Simulation summary

Task: estimate the r2SCAN meta-GGA result for RaPr2W2O10 (Ccce) (remark: 4f moments left out).
Answer: net moment 0.00 μB/atom

Q: What does r2SCAN meta-GGA give for Pd$_5$InSi (#123)?
A: The net moment is 0.00 μB/atom.

Task: estimate the r²SCAN+D4 result for AgHCO$_3$ (#2).
Answer: net moment 0.00 μB/atom

Q: What does r²SCAN+rVV10 give for BaHfCl$_6$ (#148)?
A: The net moment is 0.00 μB/atom.

Q: What does r2SCAN meta-GGA give for NaTl-type LiZn?
A: The net moment is 0.00 μB/atom.

Task: estimate the r²SCAN+D3 result for demicheleite-(Br) (bismuth thiobromide).
Answer: net moment 0.00 μB/atom

Task: estimate the HSE06+D3 result for KBiS2 (I41/amd).
Answer: net moment 0.00 μB/atom

Task: estimate the r2SCAN meta-GGA result for spinel cobalt rhodium oxide (under biaxial strain of -1% in the (001) plane).
Answer: net moment 0.00 μB/atom

Q: What does r2SCAN meta-GGA give for Ra$_2$ScGaO$_5$ (#187)?
A: The net moment is 0.00 μB/atom.

Task: estimate the r2SCAN meta-GGA result for Th2Rh3Ge (P63/mmc).
Answer: net moment 0.00 μB/atom

Task: estimate the r²SCAN+rVV10 result for LiPaO3 (R3c).
Answer: net moment 0.00 μB/atom

Q: What does r²SCAN+rVV10 give for Tl2LuInSe4 (I-42m)?
A: The net moment is 0.00 μB/atom.

Task: estimate the HSE06 hybrid DFT result for lithium magnesium orthosilicate (Li$_2$MgSiO$_4$) (#82).
Answer: net moment 0.00 μB/atom

Task: estimate the r²SCAN+rVV10 result for Sr$_2$TeI$_2$ (#166).
Answer: net moment 0.00 μB/atom

Q: What does r²SCAN+rVV10 give for SrCrF4 (Cmc21)?
A: The net moment is 0.00 μB/atom.

Task: estimate the r2SCAN meta-GGA result for Y2SiI (P-3m1).
Answer: net moment 0.00 μB/atom